Simulation summary

* LaCrS3 in Pnma, (010) surface, 3.8 Å film: r2SCAN+rVV10 surface electron affinity 4.8 eV
* Li2SrAsH in Cmcm, (100) surface, 6.3 Å film: HSE06 hybrid DFT surface electron affinity 2.2 eV
* La5Gd3O12 in P1, (001) surface, ending in La3GdO6 over LaO2 and O, from the bulk band edges: r2SCAN meta-GGA surface electron affinity 0.5 eV
* HgZn2Te3 (010) surface in Imm2, 13.2 Å thin film: r2SCAN meta-GGA surface electron affinity 3.8 eV
* β-Li3TaO4 (001) surface, top layer Li3TaO4, then Li3TaO4, from the bulk band edges: r2SCAN meta-GGA surface electron affinity 1.9 eV
* Ce2N2Se (0001) surface in P-3m1, top layer a half-occupied layer of Se, then Ce, from the bulk band edges: r2SCAN meta-GGA surface electron affinity 5.3 eV
* ordered CdS0.75Te0.25 (11-20) surface in R3m, 8.5 Å thin film: HSE06 hybrid DFT surface electron affinity 3.9 eV
* Ba2CuSi2O7 (201) surface in P-421m, top layer O (out of SiO), then a half-occupied layer of O, a half-occupied layer of O, SiO, Si (out of SiO) and 2 Ba, from the bulk band edges: r2SCAN meta-GGA surface electron affinity 4.8 eV
* RbMnF4·H2O (101) surface in C2/c, top layer Rb, then FH, from the bulk band edges: HSE06 hybrid DFT surface electron affinity 3.2 eV
* Cs2Al2As2O7 (110) surface in Imm2, top layer a half-occupied layer of CsO2, then As, from the bulk band edges: HSE06 hybrid DFT surface electron affinity 1.7 eV
* cadmoselite (CdSe), (10-10) facet, top layer CdSe, then CdSe, from the bulk band edges: r2SCAN+rVV10 surface electron affinity 4.9 eV [lab value: CdSe (P63mc): surface electron affinity 4.95 eV (approximate value)]
* Sr3MgPtO6 (11-20) surface in R-3c, top layer 2 Sr, then 2 O, from the bulk band edges: HSE06 hybrid DFT surface electron affinity -0.5 eV
* LaBrI2, sheet: r2SCAN meta-GGA electron affinity 3.7 eV
* AgCd2InS4 (001) surface in Cm, top layer Cd, then S, from the bulk band edges: HSE06 hybrid DFT surface electron affinity 4.5 eV
* AgZn2BO4 (100) surface in I-42m, 7.1 Å thin film: DFT (PBEsol) surface electron affinity 5.8 eV
* SrLaCuTe3 (010) surface in P21/m, 6.6 Å thin film: r2SCAN+D3(BJ)-ATM surface electron affinity 3.3 eV